First-principles data

the Si supercell with 2 Si removed and 2 C and 1 H inserted (q = +1, structure 76421f) was studied in PBEsol, where its E − E_start equals -1.95 eV.